Calculated properties

- Zr8C2N (C2/m): r2SCAN meta-GGA formation energy -0.69 eV/atom
- LiCuVF7 (C2/c): r2SCAN+U formation energy -2.69 eV/atom
- AlB2-type VB2 (P6/mmm): HSEsol formation energy -0.84 eV/atom; vs experimental value: formation enthalpy = -203.9 kJ/mol, or -0.7044 eV/atom (hexagonal)
- Eu2AuGe3 (Fmmm): r2SCAN meta-GGA formation energy -0.75 eV/atom